NbW2Mo3Co7 in R3m, -2.4% biaxial strain in the (0001) plane; DFT-r2SCAN; strain along the (0001) plane normal: 2.025 %
TiNbNi2Zn2 in P-3m1, +0.75% biaxial strain in the (0001) plane; DFT-r2SCAN; strain along the (0001) plane normal: -0.437 %
Zn4Hg3Se3Te4 in R3m, +2% biaxial strain in the (0001) plane; DFT-r2SCAN; strain along the (0001) plane normal: -1.388 %
Mg2Y3Sn in P-3m1, +2.4% biaxial strain in the (0001) plane; DFT-r2SCAN; strain along the (0001) plane normal: -0.617 %
Ga4P2AsSb in P3m1, biaxially strained by -1.5% in the (0001) plane; DFT-r2SCAN; strain along the (0001) plane normal: 0.503 %
B2Al4P5As in P3m1, biaxially strained by +1.5% in the (0001) plane; DFT-HSE06; strain along the (0001) plane normal: -0.643 %
Ba2TlPCl2 in P-6m2, biaxially strained by +1.5% in the (0001) plane; DFT-r2SCAN; strain along the (0001) plane normal: -0.971 %